The (100) surface plane of Nb4FeSi [P4/mcc, tetragonal] (Si termination above Nb) was studied in r²SCAN, where its work function equals 4.64 eV. Within r²SCAN+U, CuCoAlO4 [P41, tetragonal] is found to have a calculated least direct gap of 1.42 eV. Within r²SCAN+rVV10 shifted to the HSE06 gap, Ba5WN5 [C2/m] is found to have a refractive index at 589 nm (at 50° from c) of 2.39, a refractive index at 589 nm (along b) of 2.41 and a refractive index at 589 nm (at 29° from a) of 2.63. AuInSnS3 [Cmcm] was studied in HSE06 + spin-orbit coupling, where its undoped conductivity over relaxation time (600 K) equals 4.3e-05 ×10¹⁸ per Ω m s and its undoped conductivity over relaxation time (900 K) equals 0.0045 ×10¹⁸ per Ω m s. Within r²SCAN, Y2TaPt4Ga3 [P-4m2, tetragonal] is found to have a states at the Fermi level of 0.68 per eV per atom. Within r²SCAN-L, Y2O2Te [P-3m1, trigonal] is found to have a hole mass (harmonic mean over directions) of 0.420 m_e. Within N12, the (010) surface of Sr2ZnPBi [P21/m] (4.5 Å film) is found to have a surface energy of 0.61 J/m2. Within r²SCAN, LiCaGe [Pnma, orthorhombic] is found to have a mean Bader basin volume (Li) of 3.7 Å³, a mean Bader basin volume (Ca) of 15.4 Å³ and a mean Bader basin volume (Ge) of 45.3 Å³.